Calculations on K3MgNp2O9 (space group P-3m1) with DFT-r2SCAN yield a volume of the unit cell of 213.9 Å³ and a number of formula units Z of 1.

With DFT-r2SCAN, we obtain for NaNbO3 (space group R3c) a unit-cell volume (hexagonal axes) of 359.1 Å³ and a number of formula units Z of 6.

Calculations on Bi2Ge2SeTe4 (space group Cm) with MACE-MPA-0 (machine-learned potential) yield a unit cell volume (18 atoms) of 595.8 Å³.

With DFT-r2SCAN, we obtain for CsCu2PaSe4 (space group Amm2) a volume of the unit cell of 958.1 Å³ and a number of atoms in the cell of 32.